r2SCAN+rVV10 run on hexagonal CoSn(10-10) on an orthorhombic ZnGeN2(120) substrate (remark: this method failed a lab check: work of separation) finished: work of separation = 2.10 J/m²
r2SCAN+rVV10 run on P-3m1 PtS2(0001) on P63mc GaN(10-10) finished: work of separation = 0.49 J/m², shortest distance across = 1.82 Å, interface dipole = 1.08 eV
r2SCAN+rVV10 run on F-43m GaSb(111)A on R-3m Bi2Te2Se(0001) finished: work of separation = 0.42 J/m², shortest distance across = 2.95 Å
r2SCAN+rVV10 run on tetragonal Nb5Si3(110) on a rhombohedral GeTe(11-20) substrate (remark: this method failed a lab check: work of separation) finished: work of separation = 2.65 J/m²
r2SCAN+rVV10 run on cubic Ac(111) on a monoclinic Zn3Mo2O9(001) substrate (remark: this method failed a lab check: work of separation) finished: work of separation = 3.37 J/m²
r2SCAN+rVV10 run on hexagonal MoC(11-20) on a cubic NiSi2(111) substrate finished: work of separation = 3.09 J/m², shortest distance across = 1.83 Å, contact potential = -0.38 eV
r2SCAN+rVV10 run on Sb(0001) in contact with wurtzite-type ZnO(10−10) (remark: this method failed a lab check: a work of adhesion's change between two substrates) finished: work of separation = 0.57 J/m², work of adhesion (at most twice the metal's surface energy) = 0.57 J/m², contact angle = 24 degrees
r2SCAN+rVV10 run on cubic ScSe(100) on a cubic GeTe(100) substrate (remark: this method failed a lab check: work of separation) finished: work of separation = 0.66 J/m²
r2SCAN+rVV10 run on tetragonal CuGaSe2(110) on a tetragonal AlInP2(100) [zincblende (110)] substrate finished: work of separation = 1.64 J/m², shortest distance across = 2.23 Å, interface dipole = -0.06 eV
r2SCAN+rVV10 run on Bi(0001) in contact with rock salt-type CaO(001) (remark: this method failed a lab check: a work of adhesion's change between two substrates) finished: work of separation = 0.36 J/m², work of adhesion (at most twice the metal's surface energy) = 0.36 J/m², contact angle = 81 degrees
r2SCAN+rVV10 run on Au(111) in contact with FeB-type TiSi(001) finished: work of separation = 2.71 J/m², contact angle = 0 degrees, spacing = 1.77 Å
r2SCAN+rVV10 run on P63/mmc Ti2GaN(0001) on Fm-3m CaS(100) (remark: this method failed a lab check: work of separation) finished: work of separation = 1.36 J/m²